## Na₃Sr₃GaP₄ in P6₃mc, evaluated at temperature T = 600 K
r2SCAN+rVV10 results
frequency below which heat is carried (50%): 38 cm-1
frequency below which heat is carried (90%): 115 cm-1

## Y₂Ni₂O₇ in Fd3̄m, evaluated at temperature T = 600 K
r2SCAN+U results
frequency below which heat is carried (50%): 74 cm-1
frequency below which heat is carried (90%): 288 cm-1